Compound & Space group & Method & Cell volume (hexagonal axes) [Å³] & Number of formula units Z & Volume per atom [Å³] \\
\hline
rhombohedral Bi$_8$S$_3$ & R$\bar{3}$m & r²SCAN+rVV10 & 1016 & 3 & 30.80 \\